Q: What does r2SCAN with HSE06 band edges give for an O-site vacancy (V_O) in LAO (LaAlO₃) [#63] (8f site at (0, 0.31, 0.09), most favorable growth conditions for the defect)?
A: The E_form (EF at midgap) is 0.22 eV.

Task: estimate the r2SCAN with HSE06 band edges result for interstitial H (Hᵢ) in tetragonal scheelite BVO [#88] (growth conditions most conducive to defect formation).
Answer: E_form (EF at midgap) 0.32 eV